Computed values

Compound, Symmetry, System, experiment, Functional, Remark, E_form [eV per atom]
AgBiP2S6, P-1, -, -, r2SCAN+rVV10, -, -0.35
LiAlSi, F4̄3m, -, -, DFT-r2SCAN, -, -0.25
Rh10SnPb, C2/m, -, -, DFT-r2SCAN, -, -0.05
SrLaRu₂Pb₂, P4mm, -, -, PET-OMAD-S (machine-learned potential), -, -0.19
Ba2Pd2Au15, R-3m, -, -, DFT-r2SCAN, -, -0.33
Tl2PbSnCl6, P21/c, -, -, r2SCAN+rVV10, -, -1.26
BaFe₂AmO₅, P4/mmm, -, -, r2SCAN+U, -, -2.44
half-Heusler ZrNiSn, F4̄3m, -, -, DFT (LDA), -, -0.78
Sc₂AlB₃N₆, P31m, -, -, RPA@r2SCAN, doubtful: it includes the strain energy of another functional's geometry, -0.80
VAu₂, Cmcm, structure relaxed at the r²SCAN level, -, RPA, -, -0.04
Y₃Cu₂In, P4/mmm, -, -, DFT-r2SCAN, -, -0.35
monoclinic CrS, -, -, "formation enthalpy = -155.6 kJ/mol (monoclinic, 298 K)", BLYP, -, -0.52
ordered Si₀.₅Ge₀.₅SSe, C2/m, superlattice period 2 + 2, -, PET-OMat-S+D3(BJ) (machine-learned potential), -, -0.42
AuScSe2, R-3m, -, -, r2SCAN+rVV10, -, -1.15
ordered InAs₀.₂₅Sb₀.₇₅, Amm2, -, -, DFT-r2SCAN, -, -0.26
NaBaAsF₆, P312, -, -, DFT-r2SCAN, -, -2.96
Be₄WO₇, F4̄3m, -, -, DFT-r2SCAN, -, -2.72
CaGa₂Te₄, P4̄2m, -, -, DFT-r2SCAN, -, -0.70
AcFe₂RhO₆(O₂), P2/m, -, -, r2SCAN+U, -, -1.62
LiCuBe₇, I4₁md, -, -, DFT-r2SCAN, -, -0.02
FeRh2Zn, I4/mmm, -, -, DFT-r2SCAN, -, -0.38
Ra₃Sr₃SO₅, Cm, -, -, DFT-r2SCAN, -, -2.59
VIn₃Ga, R3̄m, -, -, MACE-MPA-0 (machine-learned potential), -, 0.06
HfTi2S6, C2/m, -, -, mBEEF, doubtful: it includes the strain energy of another functional's geometry, -1.24
Ba₆Sb₃O, Cmc2₁, -, -, r2SCAN+rVV10, -, -1.49
Ni₃Al₂Si, P4/mmm, -, -, DFT-r2SCAN, -, -0.58
Sr2SiTe2S2, P21/m, -, -, r2SCAN+rVV10, -, -1.53
Al₄NAs₂Bi, I4̄, -, -, SevenNet-l3i5 (machine-learned potential), -, -0.33
ZnCr₃(SO₄)₆, R3, -, -, DFT-HSE06, -, -1.57
AlP, P4₂/mnm, -, "AlP (zinc blende, F-43m): formation enthalpy = -167 kJ/mol (298 K)", DFT-r2SCAN, -, -0.68
IrCuB, Fdd2, -, -, DFT-r2SCAN, -, -0.21
Nd₂B₃C₂, Cmmm, -, -, DFT-r2SCAN, -, -0.50